Calculations on Ag5In in P-6m2 with HSE yield a volume of the conventional unit cell (Z = 1) of 112.6 Å³.
With GGA-PBEsol, we obtain for Ni2PtCo3Fe2 in Pmm2 a volume of the conventional unit cell of 90.22 Å³ and a number of formula units Z of 1.
With GGA-PBEsol, we obtain for Ir3RuO8 in R-3 a unit-cell volume (hexagonal axes) of 342.5 Å³ and a number of atoms in the cell of 36.
With r²SCAN, we obtain for Pb3Zr4CN in P63mc a unit cell volume of 370.4 Å³, a number of formula units Z of 2 and a volume per atom of 20.58 Å³.